First-principles data

Within r²SCAN, Ta in dilute solid solution in Fe₆Ge₅ (C2/m, no. 12) (remark: it replaces Fe; with a chemical potential of -0.1 eV for the replaced atom) is found to have a solution energy E_sol (elemental solute reference) of -0.40 eV.